DFT results

formula  space group  functional  bulk modulus [GPa]
Ca3Mg5Ag  P-62m  DFT (r2SCAN)  32